Calculated properties

r2SCAN+rVV10 gives a (010)-oriented triclinic C$_{22}$H$_{24}$CuN$_{4}$O$_{4}$ surface (space group P-1, #2) (terminated by H (out of C$_{2}$H), with CH$_{2}$, 2 C (out of C$_{2}$H) and H beneath) a half the trace of the surface stress tensor (tensile positive) of 0.0 N/m.

r2SCAN predicts that a (110)-oriented tetragonal InLa$_{2}$Ge$_{2}$ surface (space group P4/mbm, #127) (terminated by a half-occupied layer of In, with La beneath) has a half the trace of the surface stress tensor (tensile positive) of 0.7 N/m.

r2SCAN gives a (111)-oriented B1 yttrium monosulphide surface (terminated by a half-occupied layer of S, with Y beneath) a half the trace of the surface stress tensor (tensile positive) of 1.0 N/m.

r2SCAN gives a (100)-oriented orthorhombic RuTiSi surface (space group Pnma, #62) (Ti-terminated, with Ru beneath) a half the trace of the surface stress tensor (tensile positive) of -0.9 N/m.

r2SCAN gives the (101) surface of SrIr2As2 (space group I4/mmm) (ending in As over Ir) a half the trace of the surface stress tensor (tensile positive) of -0.2 N/m.

r2SCAN gives a (10-2)-oriented monoclinic NbCuTe$_{2}$ surface (space group P2$_{1}$/m, #11) (terminated by Te (out of CuTe), with Cu (out of CuTe) and Nb beneath) a half the trace of the surface stress tensor (tensile positive) of 0.5 N/m.

r2SCAN gives a (001)-oriented tetragonal Ba$_{3}$Si$_{4}$ surface (space group P4$_{2}$/mnm, #136) (terminated by a half-occupied layer of Ba, with Ba beneath) a half the trace of the surface stress tensor (tensile positive) of 0.4 N/m.

r2SCAN gives a (0001)-oriented hexagonal AlGaSr surface (space group P-6m2, #187) (terminated by a half-occupied layer of Sr, with GaAl beneath) a half the trace of the surface stress tensor (tensile positive) of -0.7 N/m.

r2SCAN+rVV10 gives a (110)-oriented orthorhombic Cd$_{4}$Te$_{3}$S surface (space group Pmn2$_{1}$, #31) (CdS-terminated, with CdTe beneath) a half the trace of the surface stress tensor (tensile positive) of 0.1 N/m.

r2SCAN+U predicts that a (001)-oriented monoclinic MoCrSr$_{2}$O$_{6}$ surface (space group C2/m, #12) (terminated by a half-occupied layer of Cr, with O beneath) has a half the trace of the surface stress tensor (tensile positive) of -1.5 N/m.

r2SCAN predicts that a (10-10)-oriented 4H-germanium surface (space group P6$_{3}$/mmc, #194) (Ge-terminated, with 2 Ge beneath) has a half the trace of the surface stress tensor (tensile positive) of 0.3 N/m.

r2SCAN gives a (001)-oriented tetragonal Bi$_{2}$NbTi$_{5}$ surface (space group P-4m2, #115) (terminated by a half-occupied layer of Ti, with Bi beneath) a half the trace of the surface stress tensor (tensile positive) of 1.9 N/m.

r2SCAN gives the (110) surface of sulvanite Cu3NbSe4 (space group P-43m) (ending in half a plane of Cu2Se2 over CuNbSe2) a half the trace of the surface stress tensor (tensile positive) of 0.1 N/m.

r2SCAN gives a (001)-oriented tetragonal Ga$_{6}$AgSr surface (space group P4/mmm, #123) (terminated by a half-occupied layer of Sr, with Ga beneath) a half the trace of the surface stress tensor (tensile positive) of 1.8 N/m.

r2SCAN predicts that the (103) surface of ThCr2Si2-type LaCo2Si2 (space group I4/mmm) (ending in Co over Si) has a half the trace of the surface stress tensor (tensile positive) of 0.4 N/m.

r2SCAN predicts that a (0001)-oriented hexagonal SnGaSr surface (space group P6$_{3}$/mmc, #194) (terminated by a half-occupied layer of Sr, with Sn beneath) has a half the trace of the surface stress tensor (tensile positive) of -0.1 N/m.

r2SCAN predicts that a (10-10)-oriented hexagonal MnZr$_{6}$Te$_{2}$ surface (space group P-62m, #189) (Zr-terminated, with Te beneath) has a half the trace of the surface stress tensor (tensile positive) of 0.4 N/m.

r2SCAN gives the (101) surface of SrNi2Sn2 (space group P4/nmm) (ending in half a plane of Sr over NiSn) a half the trace of the surface stress tensor (tensile positive) of 1.0 N/m.

r2SCAN predicts that the (101) surface of Sc4Pt5In (space group P4/mmm) (ending in half a plane of PtIn over ScPt) has a half the trace of the surface stress tensor (tensile positive) of 0.9 N/m.

r2SCAN predicts that a (111)-oriented monoclinic sodium trifluorocuprate surface (space group P2$_{1}$/c, #14) (terminated by 2 F, with F beneath) has a half the trace of the surface stress tensor (tensile positive) of 0.8 N/m.

r2SCAN gives the (001) surface of YCoGe2 (space group Cmcm) (ending in YCoGe2 over YCoGe2) a half the trace of the surface stress tensor (tensile positive) of 2.5 N/m.

r2SCAN+U gives a (010)-oriented double perovskite bismuth nickel manganese oxide surface (space group P2$_{1}$/c, #14) (O-terminated, with O beneath) a half the trace of the surface stress tensor (tensile positive) of 0.2 N/m.